Simulation summary

Q: What does PBE give for GaAl3As4 [R3m, No. 160]?
A: The unit cell volume (hexagonal axes) is 565.2 Å³ and the number of formula units Z is 3.

Q: What does optB88-vdW give for buetschliite (K2Ca(CO3)2)?
A: The conventional cell volume (hexagonal axes) is 450.1 Å³ and the number of atoms in the cell is 33.

Task: estimate the r2SCAN0 result for BaMgH3Cl [Pnma, No. 62].
Answer: unit-cell volume 435.8 Å³ and number of formula units Z 4

Q: What does r2SCAN+rVV10 give for Li15Mg9Pd11AgSn12 [P3m1, No. 156]?
A: The unit cell volume (Z = 1) is 799.2 Å³.

Task: estimate the rev-vdW-DF2 result for ZrTiSe2S2 [P2/m, No. 10].
Answer: unit cell volume 133.0 Å³ and number of formula units Z 1

Q: What does r2SCAN give for Mn4FeAl2O [P-3m1] (remark: doubtful)?
A: The unit cell volume is 108.5 Å³, the number of atoms in the cell is 8 and the volume per atom is 13.57 Å³.

Q: What does r2SCAN+rVV10 give for CuP4S3I [P-1, No. 2]?
A: The cell volume (36 atoms) is 895.7 Å³.

Task: estimate the r2SCAN result for LaAuSb2 [P4/nmm, No. 129].
Answer: conventional cell volume 212.1 Å³, number of formula units Z 2 and volume per atom 26.51 Å³

Task: estimate the MACE-MPA-0 (machine-learned potential) result for Na2RuO2Cl4 [I4/mmm, No. 139].
Answer: unit cell volume (Z = 2) 373.0 Å³

Q: What does PET-MAD-S 1.6 (machine-learned potential) give for Y4Au2InGa [C2/m, No. 12]?
A: The unit cell volume (16 atoms) is 381.3 Å³.

Q: What does PBE+D3(BJ) give for B4N3As [Pmm2, No. 25]?
A: The unit cell volume (Z = 1) is 86.93 Å³.

Q: What does WC give for HgZnSTe [R3m]?
A: The cell volume (hexagonal axes) is 319.0 Å³, the number of formula units Z is 3 and the volume per atom is 26.58 Å³.

Q: What does PBEsol give for Ba2HFBr2 [P-4m2, No. 115]?
A: The volume of the unit cell (Z = 1) is 145.3 Å³ and the volume per atom is 24.22 Å³.

Task: estimate the r2SCAN+D3(BJ) result for Mg4SiGe [P4/mmm, No. 123].
Answer: unit cell volume 125.4 Å³, number of formula units Z 1 and volume per atom 20.90 Å³

Task: estimate the r2SCAN result for LiRhS2 [P-3m1].
Answer: cell volume (4 atoms) 62.84 Å³

Q: What does PET-OMat-S (machine-learned potential) give for zinc gallium telluride [Aem2, No. 39]?
A: The cell volume is 889.2 Å³, the number of atoms in the cell is 28 and the volume per atom is 31.76 Å³.